formula & space group & system & functional & remark & result \\
\hline
Nb2SrNaO6F & I-4m2 & - & hybrid DFT (HSE06) & - & computed band gap 3.37 eV \\
Ca2SiSe4 & Pnma & Se-on-Si antisite (Se_Si) & DD-RSH-CAM & - & E(2+/0) - E_VBM 1.45 eV; E_CBM - E(2+/0) 2.76 eV; E(0/−) - E_VBM 2.52 eV; E_CBM - E(0/−) 1.69 eV; E(−/2−) - E_VBM 2.63 eV; E_CBM - E(−/2−) 1.58 eV \\
Al2Au7Ag & I4/mmm & - & hybrid DFT (HSE06) & - & computed band gap 0.00 eV \\
CrInF3 & P-1 & - & r2SCAN+U+rVV10 & - & net magnetization 0.00 μB per atom \\
AlPt5 & C2/m & - & DFT (r2SCAN) & - & shortest Pt–Al distance 2.62 Å; nearest-neighbour spacing d(Pt–Pt) 2.72 Å \\
Al8GaAu4Sr & P4mm & - & DFT (r2SCAN) & - & ε_1 at 633 nm -3.5; imaginary dielectric function ε_2(633 nm) 6.9 \\
Rb2SeS2 & Cmc21 & - & derived from AMSET without the carriers' screening of phonons (r2SCAN's bands fitted to HSE06's, with spin-orbit coupling), and from the phonons' Boltzmann equation (r2SCAN+rVV10) & - & maximum n-type thermoelectric figure of merit at 600 K (κ_L scaled from 300 K) 0.411 \\
amorphous Sb-Te-Ga (40 at.% Te and 13 at.% Ga, balance Sb) & - & - & r2SCAN with HSE06's shift & a learned potential made the glass; this method failed a lab check: Tauc gap, between like materials & computed band gap energy by the Tauc method 0.400 eV \\
Zn2Si2AsP3 & C2 & - & DFT (r2SCAN) & - & centroid of the Zn-projected phonon DOS 155 1/cm; centroid of the Si-projected phonon DOS 354 1/cm; centroid of the As-projected phonon DOS 190 1/cm; centroid of the P-projected phonon DOS 316 1/cm \\
HgTl2SiTe4 & I-42m & - & r2SCAN+rVV10 & - & effective mass of conduction electrons within the a–b plane 0.21 m0; electron m* (∥ c) 0.17 m0 \\
SnAuSm & P6_3mc & - & DFT (r2SCAN) & - & Im ε_inter at ħω = 3 eV 13; Im ε_inter at ħω = 5 eV 8.6 \\
chalcopyrite SnMgAs2 & I-42d & As-on-Sn antisite (As_Sn) & r2SCAN+rVV10 with HSE06 band edges & - & unpaired-spin count for q = +1 0.00; unpaired-spin count for q = 0 1; unpaired-spin count for q = -1 0.00 \\